Simulation summary

SrTl2P2 (space group R-3m) / r2SCAN / net magnetic moment 0.00 μB per formula unit